1. Ba2Au3Ge (Pmm2): DFT-HSE06 cell volume V 169.9 Å³, number of formula units Z 1, volume per atom 28.32 Å³
2. Ta2NiAl3 (P6_3/mmc): EAM (force field) (remark: doubtful: it relaxed to a cell whose proportions differ from the given one's by over 8%) cell volume V 191.4 Å³, number of formula units Z 2, volume per atom 15.95 Å³
3. HgAs2S4 (P1): DFT-r2SCAN cell volume V (Z = 1) 182.1 Å³
4. Nb: CHGNet 0.3.0 (machine-learned potential) cell volume V 36.93 Å³, number of atoms in the cell 2, volume per atom 18.46 Å³